TaWSi4 (space group P4/mmm, No. 123) / r²SCAN / K_0: 213 GPa
BaGaAlSe4 (space group P4/nbm, No. 125) / r2SCAN+rVV10 / K_0: 33 GPa